DFT results

DFT-r2SCAN gives MnPd6Pb (R-3m) a unit-cell volume (hexagonal axes, Z = 6) of 762.7 Å³.